First-principles data

When Sr2Pd4AgSn3 (P-4m2) is calculated with r2SCAN (remark: metallic, and in good metals electrons carry most of the heat), the longitudinal elastic wave velocity (vl) is 3.58 km/s, the vt is 1.32 km/s, the Debye velocity is 1.50 km/s, the θ_Debye is 158 K and the κL,min is 0.43 W m⁻¹ K⁻¹.

When CaCu2Ga2 (P4/nmm) is calculated with r2SCAN (remark: metallic, and in good metals electrons carry most of the heat), the longitudinal elastic wave velocity (vl) is 4.43 km/s, the vt is 2.14 km/s, the Debye velocity is 2.41 km/s, the θ_Debye is 277 K and the κL,min is 0.72 W m⁻¹ K⁻¹.